First-principles data

| Formula | Symmetry | Method | Result |
|---|---|---|---|
| CuAuIn2Te4 | I-4 | r²SCAN+rVV10 | N(E$_F$) with SOC 0.007 per eV per atom |
| WNi$_5$Ir$_4$ | P$\bar{1}$ | DFT-r2SCAN | N(E$_F$) with SOC 1.00 per eV per atom; E$_{coh}$ (SOC) 5.66 eV/atom |
| MnTeS | R-3m | r²SCAN+rVV10 | N(E$_F$) with SOC 0.30 per eV per atom |
| Ti$_5$RhPt$_4$ | P4/mmm | DFT-r2SCAN | N(E$_F$) with SOC 0.66 per eV per atom; E$_{coh}$ (SOC) 5.84 eV/atom |
| Y$_3$Ir$_2$Ga$_9$ | Immm | DFT-r2SCAN | N(E$_F$) with SOC 0.25 per eV per atom |
| Pd$_4$InSb$_{12}$ | Im$\bar{3}$ | r²SCAN+rVV10 | N(E$_F$) with SOC 0.53 per eV per atom |
| Sr2IrAuAl4 | Amm2, orthorhombic | DFT-r2SCAN | N(E$_F$) with SOC 0.44 per eV per atom |
| Ta$_6$FeIn | Pm$\bar{3}$ | DFT-r2SCAN | N(E$_F$) with SOC 0.89 per eV per atom |
| Mg$_4$Pt$_3$Zn | I4/mmm | DFT-r2SCAN | N(E$_F$) with SOC 0.30 per eV per atom; E$_{coh}$ (SOC) 3.66 eV/atom |
| MnIrTe$_4$ | P2/m | r²SCAN+rVV10 | N(E$_F$) with SOC 0.34 per eV per atom |
| La2Mg3Pt2Al | Cm | DFT-r2SCAN | N(E$_F$) with SOC 0.47 per eV per atom; E$_{coh}$ (SOC) 4.14 eV/atom |
| In$_7$Te | Fm$\bar{3}$m | DFT-r2SCAN | N(E$_F$) with SOC 0.38 per eV per atom |
| Mg$_2$Pt$_6$B | P4/mmm | DFT-r2SCAN | N(E$_F$) with SOC 0.47 per eV per atom; E$_{coh}$ (SOC) 5.08 eV/atom |
| Yb$_2$VF$_8$ | P$\bar{1}$ | r²SCAN+U | N(E$_F$) with SOC 1.06 per eV per atom |
| Au$_2$SnBi | R$\bar{3}$m | DFT-r2SCAN | N(E$_F$) with SOC 0.44 per eV per atom |
| VCu$_2$Au$_3$ | P4/mmm | DFT-r2SCAN | N(E$_F$) with SOC 0.38 per eV per atom |
| Mg2Al2Po5 | P-3m1 | r²SCAN+rVV10 | N(E$_F$) with SOC 0.005 per eV per atom |
| Pd$_5$In$_2$Sb | I4/mmm | DFT-r2SCAN | N(E$_F$) with SOC 0.42 per eV per atom |
| Sr2RhPd3Sn4 | P-4m2 | DFT-r2SCAN | N(E$_F$) with SOC 0.56 per eV per atom |
| DyRe2 | P63/mmc | DFT-r2SCAN | N(E$_F$) with SOC 0.71 per eV per atom |
| Zn$_2$SnSb$_3$ | Cc | r²SCAN+rVV10 | N(E$_F$) with SOC 0.39 per eV per atom |
| Ca$_2$NiIr$_4$P$_3$ | P$\bar{4}$m2 | DFT-r2SCAN | N(E$_F$) with SOC 0.51 per eV per atom; E$_{coh}$ (SOC) 5.25 eV/atom |
| Sc12Co5Sb | Immm | DFT-r2SCAN | N(E$_F$) with SOC 0.57 per eV per atom |
| CuInSn | F$\bar{4}$3m | DFT-r2SCAN | N(E$_F$) with SOC 0.34 per eV per atom |
| NiCu$_2$Sn$_4$ | C2/m | DFT-r2SCAN | N(E$_F$) with SOC 0.33 per eV per atom |
| La$_3$SbN | P4/mbm | r²SCAN+rVV10 | N(E$_F$) with SOC 0.66 per eV per atom |
| Mg$_8$Pd$_2$Sn | Imm2 | DFT-r2SCAN | N(E$_F$) with SOC 0.29 per eV per atom |
| CeY$_2$Pb$_7$ | Cmmm | DFT-r2SCAN | N(E$_F$) with SOC 0.52 per eV per atom |
| CoRh$_6$Pt$_2$ | C2/m | DFT-r2SCAN | N(E$_F$) with SOC 1.19 per eV per atom; E$_{coh}$ (SOC) 5.17 eV/atom |
| Cr$_2$MnSnN | P4/mmm | DFT-r2SCAN | N(E$_F$) with SOC 0.41 per eV per atom |
| CaInSb | Cmcm | r²SCAN+rVV10 | N(E$_F$) with SOC 0.07 per eV per atom |
| TaFeCoGa | F-43m | DFT-r2SCAN | N(E$_F$) with SOC 0.28 per eV per atom |